Computed values

rhombohedral K4 La3 S8 Tl1 (No. 166) by r2SCAN+rVV10 shifted to the HSE06 gap => n_⊥c (λ = 589 nm) 2.52, RI at 589 nm (along c) 2.33